DFT results

compound, space group, method, remark, result
Ca7TeBr12, R-3, r2SCAN+rVV10, -, magnetic moment per formula unit 0.00 μB
LiCoSi2, Cmcm, GGA-PBE, -, magnetic moment per formula unit 0.00 μB
Mg31Zn8RuO40, Cmmm, r²SCAN, -, magnetic moment per formula unit 0.00 μB
pyrochlore Lu2Ti2O7, -, HSE, -, total magnetization per formula unit 0.00 μ_B
AlNb2Te4, P2_1/c, r2SCAN+rVV10, -, total magnetic moment per formula unit 0.47 μB
Mn5CrO8, C2/m, r2SCAN+U, the magnetic order is undecided, total magnetization per formula unit 0.00 μ_B
Ba2Cd3Al, Pmc2_1, r2SCAN+rVV10, -, total magnetic moment 0.00 μB per formula unit
La3CuZn2, Cmmm, r²SCAN, -, magnetic moment 0.00 μB per formula unit
HfCo2Si2, Pbcm, r²SCAN, -, net moment per formula unit 0.69 μB
TaNb2VTe8, P-1, r²SCAN, the magnetic order is undecided, net magnetic moment 1.95 μB/formula unit
SrGaIrO6, P312, r²SCAN, -, total magnetic moment 0.00 μB per formula unit
In2Ge2Te, R-3m, r2SCAN+rVV10, -, magnetic moment per formula unit 0.00 μB
Sr3Al2As4, C2/c, r2SCAN+rVV10, -, total spin moment per formula unit 0.00 μB
Fe2RuP, I-4, r²SCAN, -, total spin moment 5.59 μB per formula unit
Cu3MnTe4, P-43m, r2SCAN+rVV10, -, net magnetic moment 0.00 μB/formula unit
Y6MoSb2, P-62m, r2SCAN+rVV10, -, total magnetic moment 0.7 μB per formula unit
Sr2YH7, P3m1, rev-vdW-DF2, -, total magnetic moment 0.00 μB per formula unit
Ca7CuNb8F48, P-1, r²SCAN, the magnetic order is undecided, magnetic moment per formula unit 7.00 μB
LaThI6, I4/m, r2SCAN+rVV10, -, magnetic moment 0.00 μB per formula unit
HfZrCo2Al8Sb4, I4/mmm, r²SCAN, -, total magnetic moment per formula unit 0.00 μB
CdMn2S4, Fd-3m, GGA-PBE, not the ground state, total magnetic moment 7.95 μB per formula unit
Fe5Co3B8, Cm, r²SCAN, doubtful; another spin order may be lower, total spin moment 7.53 μB/formula unit
CdMn3S4, Pmn2_1, r²SCAN, the magnetic order is undecided, total spin moment 0.00 μB/formula unit
BaHI, P4/nmm, r2SCAN+rVV10, -, total magnetic moment 0.00 μB/formula unit
Pu2SeF4, R-3m, r²SCAN, -, total magnetic moment per formula unit 10.00 μB
Fe2Cu4Al5In3, C2, GGA-PBEsol, another spin order may be lower, magnetic moment 0.95 μB per formula unit
IrRhCoAl3, P4mm, r²SCAN, -, net magnetic moment 0.44 μB per formula unit
Mn5PtPdNi3, Amm2, GGA-PBEsol, another spin order may be lower, total magnetic moment per formula unit 21.63 μB
Cu3In2(PO4)4, P2_1/c, r2SCAN+U, -, magnetic moment 0.00 μB/formula unit
MnZnSe2, P3m1, AM05, other calculations of this phase find no net moment, total magnetic moment per formula unit 5.0 μB
NaLi3S2, P2_1/m, r2SCAN+rVV10, -, net moment 0.00 μB/formula unit
CsMgScSe2S, Cmc2_1, r2SCAN+rVV10, -, magnetic moment 0.00 μB/formula unit